Computed values

compound; space group; method; result
orthorhombic BaCa2PtO5; Immm, orthorhombic; r2SCAN meta-GGA; "minimum Pt–O interatomic distance 1.96 Å; minimum Ca–O interatomic distance 2.28 Å; minimum Ba–O interatomic distance 2.90 Å"
triclinic C32H34N4O6; P-1, triclinic; r²SCAN+rVV10; "minimum H–O interatomic distance 1.01 Å; minimum C–H interatomic distance 1.08 Å; minimum C–O interatomic distance 1.22 Å; minimum C–N interatomic distance 1.29 Å; smallest carbon–carbon separation d_min 1.38 Å"
orthorhombic Y2InGe2; Cmmm, orthorhombic; r2SCAN meta-GGA; "smallest germanium–germanium separation d_min 2.53 Å; minimum In–Ge interatomic distance 2.86 Å; minimum Y–Ge interatomic distance 2.95 Å"
tetragonal MgTiIrIn; P4mm, tetragonal; r2SCAN meta-GGA; "minimum Ti–Ir interatomic distance 2.60 Å; minimum Mg–Ir interatomic distance 2.77 Å; minimum Ti–In interatomic distance 3.02 Å"
CuMg2WO6; P21/c; r²SCAN+U; "minimum Cu–O interatomic distance 1.85 Å; minimum W–O interatomic distance 1.89 Å; minimum Mg–O interatomic distance 2.03 Å"
tetragonal NiCoTeO6; P42nm, tetragonal; r²SCAN+U; "minimum Co–O interatomic distance 1.89 Å; minimum Te–O interatomic distance 1.93 Å; minimum Ni–O interatomic distance 1.97 Å"
RaOsO3; P63/mmc; r2SCAN meta-GGA; "minimum Os–O interatomic distance 2.02 Å; minimum Ra–O interatomic distance 2.93 Å"
cubic Tb4PdGa12; Im-3m, cubic; r2SCAN meta-GGA; "minimum Pd–Ga interatomic distance 2.55 Å; smallest gallium–gallium separation d_min 2.76 Å; minimum Tb–Ga interatomic distance 3.03 Å"
tetragonal SrUP2S8; P42/mbc, tetragonal; r²SCAN+rVV10; "minimum P–S interatomic distance 2.00 Å; minimum U–S interatomic distance 2.76 Å; minimum Sr–S interatomic distance 3.08 Å"
monoclinic BaCa2SnI8; P2/m, monoclinic; r²SCAN+rVV10; "minimum Ca–I interatomic distance 3.13 Å; minimum Sn–I interatomic distance 3.15 Å; minimum Ba–I interatomic distance 3.39 Å"
hexagonal Y3NiIn3Ge2; P-62m, hexagonal; r2SCAN meta-GGA; "minimum Ni–In interatomic distance 2.73 Å; minimum In–Ge interatomic distance 2.84 Å; minimum Y–Ni interatomic distance 2.93 Å"
monoclinic Cs3CeTh2Se6; C2/m, monoclinic; r²SCAN+rVV10; "minimum Th–Se interatomic distance 2.96 Å; minimum Ce–Se interatomic distance 3.02 Å; minimum Cs–Se interatomic distance 3.53 Å"
Nb6Mo3Mn; P21/m; r2SCAN meta-GGA; "minimum Nb–Mo interatomic distance 2.74 Å; smallest niobium–niobium separation d_min 2.76 Å; minimum Nb–Mn interatomic distance 2.77 Å"
triclinic V6WCr2; P-1, triclinic; r2SCAN meta-GGA; "smallest vanadium–vanadium separation d_min 2.49 Å; minimum V–Cr interatomic distance 2.52 Å; smallest tungsten–tungsten separation d_min 2.59 Å"
Lu2ZnO4; Fd-3m; r2SCAN meta-GGA; "minimum Zn–O interatomic distance 2.06 Å; minimum Lu–O interatomic distance 2.22 Å"
monoclinic C5H6O4Zn; P2/c, monoclinic; r²SCAN+rVV10; "minimum H–C interatomic distance 1.09 Å; minimum C–O interatomic distance 1.26 Å; minimum Zn–O interatomic distance 1.95 Å"
LaMn2SiN; Cmcm; r2SCAN meta-GGA; "minimum Mn–N interatomic distance 1.92 Å; minimum Mn–Si interatomic distance 2.51 Å; minimum La–N interatomic distance 2.70 Å"
Ca6N3H2I; P-3m1; r2SCAN meta-GGA; "minimum Ca–N interatomic distance 2.44 Å; minimum Ca–H interatomic distance 2.68 Å; minimum Ca–I interatomic distance 3.25 Å"
monoclinic VSi2O6; C2/c, monoclinic; r²SCAN+U; "minimum Si–O interatomic distance 1.61 Å; minimum V–O interatomic distance 1.81 Å"
orthorhombic HfP2S6; Fdd2, orthorhombic; r²SCAN+rVV10; "minimum P–S interatomic distance 2.02 Å; minimum Hf–S interatomic distance 2.54 Å"
trigonal Zn4Ga7Al; P-3m1, trigonal; r2SCAN meta-GGA; "minimum Zn–Ga interatomic distance 2.65 Å; minimum Ga–Al interatomic distance 2.71 Å"
orthorhombic NiPt2Cu5; Pbam, orthorhombic; r2SCAN meta-GGA; "minimum Ni–Pt interatomic distance 2.58 Å; smallest copper–copper separation d_min 2.59 Å; minimum Ni–Cu interatomic distance 2.59 Å"
monoclinic CaLa3Mg; C2/m, monoclinic; r2SCAN meta-GGA; "minimum Ca–Mg interatomic distance 3.40 Å; minimum La–Mg interatomic distance 3.45 Å; smallest lanthanum–lanthanum separation d_min 3.59 Å"
orthorhombic Mn3RuN; Pmmm, orthorhombic; r2SCAN meta-GGA; "minimum Mn–N interatomic distance 1.94 Å; minimum Mn–Ru interatomic distance 2.71 Å"